First-principles data

Compound  Symmetry  Method  Result
tetragonal LaSi2NbO8  I-4m2  r2SCAN  modulus of rigidity (Hill average) 69.32 GPa; E_Hill 185.2 GPa; elastic stiffness coefficient c11 341.3 GPa; elastic stiffness coefficient c12 51.21 GPa; elastic stiffness coefficient c13 126.0 GPa
cubic YAl  Pm-3m  SevenNet-0 (machine-learned potential)  modulus of rigidity (Hill average) 18.95 GPa; E_Hill 51.47 GPa; elastic stiffness coefficient c11 69.02 GPa; elastic stiffness coefficient c12 56.25 GPa; elastic stiffness coefficient c44 37.68 GPa; ν (Hill average) 0.358
orthorhombic Na2PtSe2  Cmc2_1  PBEsol  modulus of rigidity (Hill average) 14.01 GPa; E_Hill 37.13 GPa; ν (Hill average) 0.325; longitudinal sound velocity v_l (polycrystalline) 3.012 km s⁻¹; speed of sound (shear waves, polycrystal) 1.535 km s⁻¹; Θ_D (elastic) 182.0 K
rhombohedral Hg7SeTe6  R3m  PET-OMAD-S (machine-learned potential)  modulus of rigidity (Hill average) 10.91 GPa; E_Hill 30.07 GPa; elastic stiffness coefficient c11 60.89 GPa; elastic stiffness coefficient c12 33.94 GPa; elastic stiffness coefficient c13 28.45 GPa; elastic stiffness coefficient c33 64.57 GPa
trigonal BaCa2Br6  P-31m  PBEsol  modulus of rigidity (Hill average) 7.09 GPa; E_Hill 19.15 GPa; elastic stiffness coefficient c11 33.27 GPa; elastic stiffness coefficient c12 19.60 GPa; elastic stiffness coefficient c13 17.19 GPa
orthorhombic BeZn3S4  Amm2  SevenNet-0 (machine-learned potential)  modulus of rigidity (Hill average) 34.13 GPa; E_Hill 88.91 GPa; ν (Hill average) 0.302; longitudinal sound velocity v_l (polycrystalline) 5.715 km s⁻¹; speed of sound (shear waves, polycrystal) 3.041 km s⁻¹; Θ_D (elastic) 380.8 K
monoclinic Ga4AsP3  Cm  PET-OMAD-S (machine-learned potential)  modulus of rigidity (Hill average) 42.07 GPa; E_Hill 106.2 GPa; highest Γ-point phonon frequency of the simulation cell 348.6 cm⁻¹; mixing energy relative to GaAs and GaP in the P63mc structure 4.800 meV per atom; ν (Hill average) 0.263; estimated Vickers hardness (empirical correlation) 6.352 GPa
RbKAuSb  P21/m  PET-OMAD-S (machine-learned potential)  modulus of rigidity (Hill average) 7.39 GPa; E_Hill 19.36 GPa; ν (Hill average) 0.311; longitudinal sound velocity v_l (polycrystalline) 2.243 km s⁻¹; speed of sound (shear waves, polycrystal) 1.175 km s⁻¹; Θ_D (elastic) 120.3 K